{"formula": "Bi₃Sr₇O₂", "sg": "I4/mmm", "xc": "PBEsol+SOC", "critical temperature for superconductivity with Coulomb parameter μ* = 0.10 [K]": 0.00, "critical temperature for superconductivity with Coulomb parameter μ* = 0.16 [K]": 0.00}
{"formula": "A15 W3Si", "sg": "Pm-3n", "xc": "PBEsol+SOC", "critical temperature for superconductivity with Coulomb parameter μ* = 0.10 [K]": 1.6, "critical temperature for superconductivity with Coulomb parameter μ* = 0.16 [K]": 0.39}
{"formula": "Ti₃SiO", "sg": "Cmcm", "xc": "r2SCAN", "critical temperature for superconductivity with Coulomb parameter μ* = 0.10 [K]": 0.00, "critical temperature for superconductivity with Coulomb parameter μ* = 0.16 [K]": 0.00}
{"formula": "ZrTiSbP", "sg": "P63mc", "xc": "PBEsol+SOC", "critical temperature for superconductivity with Coulomb parameter μ* = 0.10 [K]": 0.00, "critical temperature for superconductivity with Coulomb parameter μ* = 0.16 [K]": 0.00}
{"formula": "B19 IrMo", "xc": "PBEsol+SOC", "critical temperature for superconductivity with Coulomb parameter μ* = 0.10 [K]": 1.8, "critical temperature for superconductivity with Coulomb parameter μ* = 0.16 [K]": 0.38}
{"formula": "Sn₃AuBa", "sg": "I4mm", "xc": "PBEsol+SOC", "critical temperature for superconductivity with Coulomb parameter μ* = 0.10 [K]": 0.00, "critical temperature for superconductivity with Coulomb parameter μ* = 0.16 [K]": 0.00}
{"formula": "ZnNi₄Ti₃", "sg": "R3̄m", "xc": "r2SCAN", "critical temperature for superconductivity with Coulomb parameter μ* = 0.10 [K]": 6.3, "critical temperature for superconductivity with Coulomb parameter μ* = 0.16 [K]": 3.9}
{"formula": "AuCu3-type Tl₃La", "xc": "r2SCAN", "critical temperature for superconductivity with Coulomb parameter μ* = 0.10 [K]": 1.8, "critical temperature for superconductivity with Coulomb parameter μ* = 0.16 [K]": 0.79}
{"formula": "Heusler SnCuRh₂", "xc": "r2SCAN", "critical temperature for superconductivity with Coulomb parameter μ* = 0.10 [K]": 0.00, "critical temperature for superconductivity with Coulomb parameter μ* = 0.16 [K]": 0.00}
{"formula": "PtZr₆Sb₂", "sg": "P6̄2m", "xc": "r2SCAN", "critical temperature for superconductivity with Coulomb parameter μ* = 0.10 [K]": 0.70, "critical temperature for superconductivity with Coulomb parameter μ* = 0.16 [K]": 0.10}
{"formula": "GaLa₃", "sg": "Pm3̄m", "xc": "r2SCAN", "critical temperature for superconductivity with Coulomb parameter μ* = 0.10 [K]": 18, "critical temperature for superconductivity with Coulomb parameter μ* = 0.16 [K]": 15}
{"formula": "AgZr₂", "sg": "I4/mmm", "xc": "r2SCAN", "critical temperature for superconductivity with Coulomb parameter μ* = 0.10 [K]": 0.19, "critical temperature for superconductivity with Coulomb parameter μ* = 0.16 [K]": 0.00}
{"formula": "LaPt2Zn2", "sg": "I4/mmm", "xc": "r2SCAN", "critical temperature for superconductivity with Coulomb parameter μ* = 0.10 [K]": 0.72, "critical temperature for superconductivity with Coulomb parameter μ* = 0.16 [K]": 0.20}
{"formula": "TaGe", "sg": "P2₁3", "xc": "PBEsol+SOC", "critical temperature for superconductivity with Coulomb parameter μ* = 0.10 [K]": 0.13, "critical temperature for superconductivity with Coulomb parameter μ* = 0.16 [K]": 0.00}
{"formula": "Mg4In2N", "sg": "I41/amd", "xc": "r2SCAN", "critical temperature for superconductivity with Coulomb parameter μ* = 0.10 [K]": 0.00, "critical temperature for superconductivity with Coulomb parameter μ* = 0.16 [K]": 0.00}
{"formula": "RuNb₄Ta₄", "sg": "I4/mmm", "xc": "r2SCAN", "critical temperature for superconductivity with Coulomb parameter μ* = 0.10 [K]": 7.2, "critical temperature for superconductivity with Coulomb parameter μ* = 0.16 [K]": 4.1}
{"formula": "Sn₂Sc₄CN", "sg": "P3̄m1", "xc": "r2SCAN", "critical temperature for superconductivity with Coulomb parameter μ* = 0.10 [K]": 0.14, "critical temperature for superconductivity with Coulomb parameter μ* = 0.16 [K]": 0.00}
{"formula": "Ru₂CaGe₂", "sg": "I4/mmm", "xc": "r2SCAN", "critical temperature for superconductivity with Coulomb parameter μ* = 0.10 [K]": 0.00, "critical temperature for superconductivity with Coulomb parameter μ* = 0.16 [K]": 0.00}
{"formula": "Mo2Ga2C", "sg": "P63/mmc", "xc": "r2SCAN", "critical temperature for superconductivity with Coulomb parameter μ* = 0.10 [K]": 0.12, "critical temperature for superconductivity with Coulomb parameter μ* = 0.16 [K]": 0.00}
{"formula": "NbTi₂Si₂", "sg": "P4/mbm", "xc": "r2SCAN", "critical temperature for superconductivity with Coulomb parameter μ* = 0.10 [K]": 0.00, "critical temperature for superconductivity with Coulomb parameter μ* = 0.16 [K]": 0.00}
{"formula": "Sn₂AuIr", "sg": "P3̄m1", "xc": "PBEsol+SOC", "critical temperature for superconductivity with Coulomb parameter μ* = 0.10 [K]": 0.91, "critical temperature for superconductivity with Coulomb parameter μ* = 0.16 [K]": 0.24}
{"formula": "HfSiSe", "sg": "P4/nmm", "xc": "PBEsol+SOC", "critical temperature for superconductivity with Coulomb parameter μ* = 0.10 [K]": 0.00, "critical temperature for superconductivity with Coulomb parameter μ* = 0.16 [K]": 0.00}
{"formula": "Rh₄YB₄", "sg": "P4₂/nmc", "xc": "r2SCAN", "critical temperature for superconductivity with Coulomb parameter μ* = 0.10 [K]": 16, "critical temperature for superconductivity with Coulomb parameter μ* = 0.16 [K]": 11}
{"formula": "Al₃Au₄MgSr₂", "sg": "P4̄m2", "xc": "PBEsol+SOC", "critical temperature for superconductivity with Coulomb parameter μ* = 0.10 [K]": 1.7, "critical temperature for superconductivity with Coulomb parameter μ* = 0.16 [K]": 0.73}